1. Mg3CdO4 in Pmmm, orthorhombic: PET-MAD-S 1.6+D3(BJ) (machine-learned potential) volume of the conventional unit cell 81.94 Å³, number of formula units Z 1, volume per atom 10.24 Å³
2. HfGe3O8 in P-42m, tetragonal: r²SCAN unit cell volume 121.2 Å³, number of formula units Z 1
3. TiWO3 in C2/m: r²SCAN volume of the unit cell 211.6 Å³, number of atoms in the cell 20
4. double perovskite Ba2ZnWO6: BLYP cell volume 579.8 Å³, number of formula units Z 4, volume per atom 14.49 Å³
5. Cs4Ca4SbPAs2 in I4mm, tetragonal: PET-MAD-S 1.6 (machine-learned potential) volume of the conventional unit cell 916.1 Å³, number of formula units Z 2
6. Zn2SSe in P3m1, trigonal: PET-OMat-S+D3(BJ) (machine-learned potential) unit-cell volume 168.3 Å³, number of formula units Z 2
7. MgZn4Ga5 in C2/m, monoclinic: r²SCAN unit cell volume 356.6 Å³, number of formula units Z 2
8. Sr2TiMnO6 in P4/mmm, tetragonal: GGA-PBEsol (remark: not the ground state) unit-cell volume (10 atoms) 113.4 Å³
9. In2Ga3O6N in Pmma, orthorhombic: r²SCAN unit cell volume (Z = 4) 554.4 Å³, volume per atom 11.55 Å³
10. Ag2SnSeTe2 in Cmc21, orthorhombic: r²SCAN+D3(BJ) cell volume 743.7 Å³, number of atoms in the cell 24, volume per atom 30.99 Å³
11. CoAlO3 in R-3: PET-OMat-S (machine-learned potential) cell volume V (hexagonal axes) 262.2 Å³, number of atoms in the cell 30
12. Si3As4 in P-43m, cubic: r²SCAN unit cell volume 151.6 Å³, number of atoms in the cell 7
13. RuAlCl6 in R-3m: r²SCAN+rVV10 (remark: not the ground state) cell volume (hexagonal axes) 724.1 Å³, number of formula units Z 3
14. BaBeSi in P63/mmc, hexagonal: r²SCAN unit cell volume 146.4 Å³, number of formula units Z 2
15. NbMoGa6 in P4/mmm, tetragonal: MACE-MPA-0 (machine-learned potential) unit cell volume (Z = 1) 122.9 Å³
16. Ag2CdSiSeS3 in Cm, monoclinic: r²SCAN conventional cell volume (16 atoms) 368.6 Å³
17. ScHfRhZn in P4mm: r²SCAN unit cell volume 70.24 Å³, number of atoms in the cell 4, volume per atom 17.56 Å³
18. Ti2WNbC4 in P4mm, tetragonal: HSE cell volume V 82.29 Å³, number of atoms in the cell 8
19. Nd3SiN in Pm-3m, cubic: MACE-MPA-0 (machine-learned potential) unit cell volume 117.2 Å³, number of atoms in the cell 5
20. SrPbMgMoO6 in I-4: r²SCAN conventional cell volume (20 atoms) 248.6 Å³
21. LaYCS in R3m, rhombohedral: HSE volume of the conventional unit cell (hexagonal axes) 253.3 Å³, number of atoms in the cell 12, volume per atom 21.11 Å³
22. LiCuBr2 in P4/mmm, tetragonal: GGA-PBEsol conventional cell volume 75.33 Å³, number of atoms in the cell 4
23. In2Al4As3P3 in P3m1, trigonal: GGA-PBEsol volume of the conventional unit cell 279.2 Å³, number of formula units Z 1
24. AsNO in I212121: SCAN volume of the unit cell (12 atoms) 177.2 Å³